{"formula": "NaLaZr2O6", "sg": "Cm", "xc": "DFT (PBEsol)", "cell volume [Å³]": 277.2, "number of formula units Z": 2, "volume per atom [Å³]": 13.86}
{"formula": "NiRhF6", "sg": "P312", "xc": "PET-OMat-S (machine-learned potential)", "cell volume (Z = 1) [Å³]": 96.26, "volume per atom [Å³]": 12.03}
{"formula": "TaOs3Be8", "sg": "P3m1", "xc": "r2SCAN meta-GGA", "cell volume (12 atoms) [Å³]": 119.3, "volume per atom [Å³]": 9.940}
{"formula": "MnP-type IrSi", "sg": "Pnma", "xc": "HSE06 hybrid DFT", "cell volume (8 atoms) [Å³]": 111.5, "volume per atom [Å³]": 13.93}
{"formula": "ReNi", "sg": "P4/mmm", "xc": "r2SCAN meta-GGA", "cell volume (Z = 1) [Å³]": 25.14, "volume per atom [Å³]": 12.57}
{"formula": "ZnCdV2O7", "sg": "C2", "xc": "PET-OMAD-S (machine-learned potential)", "cell volume (Z = 2) [Å³]": 284.0}
{"formula": "CaPtBr6", "sg": "R-3", "xc": "r2SCAN meta-GGA", "cell volume (hexagonal axes, Z = 3) [Å³]": 701.6}
{"formula": "BaSrRu2Ir2O12", "sg": "C2", "xc": "MACE-MPA-0 (machine-learned potential)", "cell volume [Å³]": 548.5, "number of formula units Z": 2}
{"formula": "Mg16Al13", "sg": "R3m", "xc": "r2SCAN meta-GGA", "cell volume (hexagonal axes) [Å³]": 1704, "number of atoms in the cell": 87, "volume per atom [Å³]": 19.59}
{"formula": "Bi2OSe2", "sg": "Cmc21", "xc": "PET-OMat-S (machine-learned potential)", "cell volume (Z = 4) [Å³]": 511.1}
{"formula": "RuCd2", "sg": "I4/mcm", "xc": "optB86b-vdW", "cell volume (12 atoms) [Å³]": 229.2}
{"formula": "Ca2Ag3Sn4", "sg": "Fmmm", "xc": "r2SCAN meta-GGA", "cell volume (Z = 4) [Å³]": 873.4}
{"formula": "NaLi2Ni2O4", "sg": "C2/m", "xc": "r2SCAN meta-GGA", "cell volume (36 atoms) [Å³]": 371.5, "volume per atom [Å³]": 10.32}
{"formula": "NaTaW3O12", "sg": "C2", "xc": "HSE06 hybrid DFT", "cell volume [Å³]": 1459, "number of atoms in the cell": 102}
{"formula": "GaTaC2", "sg": "P63mc", "xc": "PET-OMat-S (machine-learned potential)", "cell volume [Å³]": 110.4, "number of atoms in the cell": 8}
{"formula": "BiRuO4", "sg": "P2/c", "xc": "r2SCAN meta-GGA", "cell volume [Å³]": 153.1, "number of atoms in the cell": 12}
{"formula": "FeAuF6", "sg": "R-3", "xc": "HSE06 hybrid DFT", "cell volume (hexagonal axes) [Å³]": 350.3, "number of atoms in the cell": 24}
{"formula": "α-Si3N4", "xc": "r2SCAN meta-GGA", "cell volume [Å³]": 292.6, "number of formula units Z": 4, "volume per atom [Å³]": 10.45}
{"formula": "AlPS4", "sg": "P222", "xc": "DFT-LDA", "cell volume (12 atoms) [Å³]": 276.7, "volume per atom [Å³]": 23.05}
{"formula": "SrAu4In5", "sg": "C2/m", "xc": "r2SCAN meta-GGA", "cell volume [Å³]": 502.2, "number of atoms in the cell": 20}
{"formula": "La2FeCoO6", "sg": "C2/c", "xc": "DFT (PBEsol)", "cell volume [Å³]": 443.3, "number of atoms in the cell": 40}
{"formula": "CrF5", "sg": "C2/m", "xc": "rev-vdW-DF2", "cell volume (Z = 8) [Å³]": 608.9, "volume per atom [Å³]": 12.69}
{"formula": "Sb4Al2P3As3", "sg": "P3m1", "xc": "DFT (PBE)", "cell volume [Å³]": 376.4, "number of formula units Z": 1}
{"formula": "InGaBi2", "sg": "P-4m2", "xc": "DFT (PBEsol)", "cell volume (4 atoms) [Å³]": 139.0, "volume per atom [Å³]": 34.76}